Computed values

## Mg₂NiPdGe₂ (Ibam)
r²SCAN results
field gradient Vzz (Ge): -4.74 ×10²¹ V/m²
field gradient's asymmetry (Ge): 0.16
quadrupole coupling size (Ge): 22.5 MHz
highest NQR line (Ge): 3.74 MHz

## YMgGe (I4/mmm)
r²SCAN results
field gradient Vzz (Y): 2.32 ×10²¹ V/m²
field gradient's asymmetry (Y): 0.00
field gradient Vzz (Mg): 0.46 ×10²¹ V/m²
field gradient's asymmetry (Mg): 0.28
quadrupole coupling size (Mg): 2.22 MHz
highest NQR line (Mg): 0.656 MHz

## SrAu₄Al₈Si (I4/mmm)
r²SCAN results
field gradient Vzz (Sr): 5.33 ×10²¹ V/m²
field gradient's asymmetry (Sr): 0.00
quadrupole coupling size (Sr): 39.3 MHz
highest NQR line (Sr): 6.55 MHz
field gradient Vzz (Si): -0.62 ×10²¹ V/m²
field gradient's asymmetry (Si): 0.00

## Ca2FeCrO5 (Pnma)
r2SCAN+U results
field gradient Vzz (Ca): 2.79 ×10²¹ V/m²
field gradient's asymmetry (Ca): 0.51
quadrupole coupling size (Ca): 2.75 MHz
highest NQR line (Ca): 0.574 MHz
field gradient Vzz (Fe): -7.49 ×10²¹ V/m²
field gradient's asymmetry (Fe): 0.10